Calculated properties

When a substitutional carbon atom adjacent to a hydrogen interstitial (C_Si–H_i) in silicon is calculated with HSE06 (remark: shallow levels aren't counted), the maximum stable charge is 1 e and the lower limit of the stable charge-state range is -1 e.
When hole transport in AgBiMo2O8 [#82] is calculated with r2SCAN + spin-orbit coupling (remark: The holes are so heavy that they may hop rather than move in bands, which the calculation assumes), the Seebeck coefficient at 600 K and a carrier concentration of 1e+18 cm⁻³ is 832 μV/K, the Seebeck coefficient at 600 K and a carrier concentration of 1e+19 cm⁻³ is 634 μV/K, the Seebeck coefficient at 600 K and a carrier concentration of 1e+20 cm⁻³ is 435 μV/K and the Seebeck coefficient at 600 K and a carrier concentration of 1e+21 cm⁻³ is 236 μV/K.
We ran r2SCAN on Cu3Ag [#129] and found that its energy of the highest-frequency phonon mode is 30 meV.
When Ca3CuZn [#12] is calculated with r2SCAN, the mean Bader charge on calcium atoms is 1.22 e, the mean Bader charge on copper atoms is -1.88 e and the mean Bader charge on zinc atoms is -1.78 e.
When Pt7SnGe2 [#139] is calculated with r2SCAN, the DOS(E_F) is 0.33 per eV per atom.
We ran r2SCAN on S on As's site next to Si on In's site in CuAu-I ordered InGaAs2 [P-4m2] (an ordered alloy) and found that its relative energy of the most stable configuration found at 4.8 Å separation (q = +2, closest pair set to zero) is -0.44 eV and its relative energy of the most stable configuration found at 4.91 Å separation (q = +2, closest pair set to zero) is -0.47 eV.
When TiTaGe [#189] is calculated with PBEsol, the volume per atom is 16.0 Å3/atom.
When CaCd3O4 [#65] is calculated with r2SCAN, the hole effective mass along the b axis is 0.49 m_0, the effective mass of holes in the c direction is 1.6 m_0 and the a-axis hole effective mass is 1.6 m_0.
When C4H4Br2 [#2] is calculated with MS-PBEl (remark: doubtful: it includes the strain energy of another functional's geometry), the E_f is 0.04 eV/atom.
When ZnAgCu [#107] is calculated with PBEsol, the orientationally averaged ρλ figure of merit is 7.980 10⁻¹⁶ Ω m², the basal-plane ρλ is 7.431 10⁻¹⁶ Ω m², the ρλ figure of merit for c-axis transport is 9.362 10⁻¹⁶ Ω m² and the Poisson's ratio from the Hill-averaged bulk and shear moduli is 0.378.
When LiSrBi [#62] is calculated with r2SCAN, the volume per atom is 29.0 Å3/atom.
We ran r2SCAN on La3ThH8 [#221] and found that its net spin moment is 0.00 μ_B/atom.
We ran r2SCAN+rVV10 on Ag3TaTe2Se2 [#35] and found that its energy offset between the first and second valence bands is 0.02 eV.
When Sc4IrGe8 [Pmm2] is calculated with r2SCAN, the (ρλ)_max (worst transport axis) is 58.0 ×10⁻¹⁶ Ω m².
We ran HSE06 on Pd2B [#58] (under uniaxial strain of +1% in the [001] direction) (remark: without LO-TO splitting) and found that its highest Γ-point phonon frequency is 569 cm^-1.
We ran r2SCAN on ZnAlPSe [#160] (T/K = 600) and found that its phonon frequency below which 50% of the heat is carried is 59 cm^-1 and its phonon frequency below which 90% of the heat is carried is 168 cm^-1.
We ran r2SCAN+rVV10 on K6CoS4 [#186] (T/K = 300) and found that its phonon thermal conductivity (κ_ph) is 1.4 W/m-K, its isotopically pure lattice thermal conductivity is 1.4 W/m-K, its lattice thermal conductivity κ_L for 100 nm grains is 1.1 W/m-K, its phonon thermal diffusivity is 1.0 mm²/s, its C_V is 1.41 MJ/(m³ K) and its heat-capacity-weighted anharmonic phonon linewidth as a percentage of frequency is 3.0.
When LiNi2P2 [#139] is calculated with r2SCAN, the electric field gradient asymmetry η at the phosphorus nucleus is 0.00.
We ran r2SCAN on ZnSeF [#5] and found that its spontaneous polarization P_s is 47.8 μC cm⁻², its ferroelectric switching barrier (upper bound) is 131 meV atom⁻¹, its upper bound on the polar well depth is 131 meV atom⁻¹, its upper bound on the theoretical polarization switching field is 34.1 MV/cm and its total-energy difference E(nonpolar reference) − E(polar) is 131 meV atom⁻¹.
We ran r2SCAN on tetragonal pentavanadium trisilicide (101) (V termination above Si) and found that its vacuum work function is 4.30 eV.
We ran r2SCAN on MgV2Ru3 [#123] and found that its 11 component of the elastic stiffness tensor in Voigt notation is 391 GPa, its 12 component of the elastic stiffness tensor in Voigt notation is 137 GPa, its 13 component of the elastic stiffness tensor in Voigt notation is 107 GPa, its 33 component of the elastic stiffness tensor in Voigt notation is 298 GPa, its 44 component of the elastic stiffness tensor in Voigt notation is 101 GPa and its 66 component of the elastic stiffness tensor in Voigt notation is 113 GPa.
We ran WC on Sc3Zn4SnSi [#174] and found that its DOS within ~0.4 eV of E_F is 0.393 states/eV per atom.
We ran r2SCAN on RbPbIO6 (10-12) [#182] (O termination above O) and found that its calculated surface electronic gap is 0.15 eV.
We ran r2SCAN on RbBeCrS3 [#63] and found that its electron effective mass m_n* (density of states) is 3.9 m_0, its effective density of states in the conduction band at 300 K is 1.9e+20 cm^-3, its E(next same-spin CB) − E(lowest CB) is 0.53 eV, its effective mass (holes) is 1.4 m_0, its density-of-states mass m_d* for holes is 3.7 m_0 and its valence band effective density of states N_v at 300 K is 1.8e+20 cm^-3.